Computed values

* amorphous Zn48Al26In19Sn7 oxide: r²SCAN with HSE06's shift (remark: a learned potential made the glass) index of refraction at 633 nm 1.942
* amorphous Fe65Nb20Si15 (at.%): r2SCAN (remark: a learned potential made the glass; some cells are partly ordered) mass per unit volume 7.48 g/cc
* LaScNi2Ga2 (P-3m1): r2SCAN unscreened Drude plasma energy 3.54 eV, minimum principal-axis bare plasma energy ħω_p,min 2.94 eV, ħω of the lowest plasmon 13.34 eV, plasmonic figure of merit −ε′/ε″ at 633 nm 0.27, fraction of incident sunlight absorbed by an opaque specimen 43 %, fraction of daylight transmitted by a 10-nm-thick film 35 %
* Pd6Ag2B (Fm-3m): r2SCAN E_f -0.20 eV atom⁻¹
* monoclinic PuSe6Tl3U2 (#12): HSE06 calculated bandgap 0.94 eV
* amorphous (Bi2O3)0.315(Ta2O5)0.298(ZrO2)0.387: r²SCAN+rVV10 (remark: a learned potential made the glass) optical relative permittivity ε_opt 4.89, total static dielectric constant 30.2
* orthorhombic CuInS4Ti (#74): r²SCAN + spin-orbit coupling (remark: The undoped crystal's own electrons and holes change the coefficient by 10 μV/K or more up to 10¹⁹ per cm³ at 300 K, up to 10²⁰ at 600 K and up to 10²¹ at 900 K, and the second set's often at heavier doping and lower temperature too. Those values hang on the gap, and on giving electrons and holes the same relaxation time. r2SCAN can close a real gap. HSE06 gives these bands a gap of 0.58 eV) undoped Seebeck coefficient at 300 K in the density-of-states scattering model -14 μV K⁻¹, undoped Seebeck coefficient at 600 K in the density-of-states scattering model -11 μV K⁻¹, undoped Seebeck coefficient at 900 K in the density-of-states scattering model -13 μV K⁻¹
* Na2PuZr2S6 (C2/m): r2SCAN E_f -1.83 eV atom⁻¹
* tetragonal Ir2Sc3Zn (#123): r2SCAN Re(ε) at 633 nm -5.9, absorptive part ε2 of the complex permittivity for 633 nm light 15
* monoclinic Al3F2KMg2O10Si2 (#5): r2SCAN E_f -3.23 eV atom⁻¹
* monoclinic LiInI4 (lithium tetraiodoindate) (#14): r²SCAN+rVV10 EFG Vzz (Li) 0.031 ×10²¹ V/m², Li-site field-gradient asymmetry parameter 0.49, magnitude of the Li quadrupole coupling constant 0.030 MHz, Li NQR frequency ν_NQR (highest line) 0.016 MHz, EFG Vzz (In) 4.14 ×10²¹ V/m², In-site field-gradient asymmetry parameter 0.98
* monoclinic InS3Si (#12): r²SCAN+rVV10 average phonon frequency of the In atoms 107 cm^-1, average phonon frequency of the Si atoms 374 cm^-1, average phonon frequency of the S atoms 252 cm^-1
* tetragonal NiRh2Zn3 (#123): SevenNet-0 (machine-learned potential) volume per atom 13.5 Å^3/atom
* Ag2ZnSiS4 (Pmn21), +2% biaxial strain in the (001) plane: PBEsol lowest zone-center optical phonon frequency (negative if imaginary) 36.17 cm^-1
* tetragonal Al4Au3La2Ru (#115): r2SCAN EFG Vzz (La) 3.54 ×10²¹ V/m², La-site field-gradient asymmetry parameter 0.06, magnitude of the La quadrupole coupling constant 17.6 MHz, La NQR frequency ν_NQR (highest line) 3.77 MHz, Ru-site field-gradient asymmetry parameter 0.00
* NbMnFe (Imma): PBEsol calculated bandgap 0.00 eV
* monoclinic B4Ba7S13 (#15): HSE06 calculated bandgap 3.39 eV
* monoclinic Nb2S6Ti (#12): HSE06 calculated bandgap 0.00 eV
* tetragonal AgBa2Ge3Pd4 (#115): r2SCAN mean Bader atomic volume of barium 24.5 Å³, mean Bader atomic volume of palladium 21.6 Å³, mean Bader atomic volume of silver 19.9 Å³, mean Bader atomic volume of germanium 19.6 Å³
* tetragonal Mg2PbTi (#123), on the lattice of Mg2TiHg: SG4 calculated bandgap 0.00 eV
* Y3Pd12Bi (P4/mmm): r2SCAN average interband contribution to Im(ε) in the 800–2500 nm range 26
* CH5PO3N2 (P-1): r²SCAN+rVV10 C24 -0.6 GPa, C25 -6.4 GPa, C26 -17.5 GPa, C34 -1.0 GPa, C35 -12.3 GPa, C36 -0.3 GPa
* (ClO2)SbF6 (P2/c), 121Sb Mössbauer spectrum: r²SCAN+rVV10 Sb IS vs. InSb 9.97 mm/s, antimony nuclear quadrupole coupling e²Qq 1.24 mm/s, EFG Vzz (Sb) -2.83 ×10²¹ V/m², Sb-site field-gradient asymmetry parameter 0.01
* CaMoON2 (P1): HSE06 calculated bandgap 1.88 eV